Simulation summary

Crystal  Space group  Functional  Unit cell volume [Å³]  Number of atoms in the cell
Mg3Sn2ZnO6  P4mm  MACE-MPA-0+D3(BJ) (machine-learned potential)  187.8  12
YPt3P  I4mm  PBEsol  169.8  10